Computed values

| Crystal | Symmetry | Functional | Result |
|---|---|---|---|
| CaZn2P2 | P-3m1, No. 164 | PET-OMAD-S+D3(BJ) (machine-learned potential) | unit cell volume (Z = 1) 88.58 Å³ |
| fergusonite YNbO4 | C2/c | DFT (PBEsol) | unit cell volume (Z = 4) 289.6 Å³ |
| CdAlPd2 | Fm-3m, No. 225 | HSE06 hybrid DFT | unit cell volume (Z = 4) 251.4 Å³; volume per atom 15.71 Å³ |
| AuReO4 | I41/a | SevenNet-l3i5 (machine-learned potential) | unit cell volume (24 atoms) 365.8 Å³; volume per atom 15.24 Å³ |
| WSeTe | P63mc | rev-vdW-DF2 | unit cell volume 137.2 Å³; number of atoms in the cell 6; volume per atom 22.87 Å³ |
| MnInAl2 | I4/mmm | r2SCAN meta-GGA | unit cell volume (8 atoms) 136.2 Å³ |
| Sr2AtIF2 | P4mm, No. 99 | r2SCAN+rVV10 | unit cell volume (Z = 1) 163.6 Å³ |
| ZnIn2SiSb4 | I-42m, No. 121 | HSE06+D3 | unit cell volume 475.7 Å³; number of formula units Z 2; volume per atom 29.73 Å³ |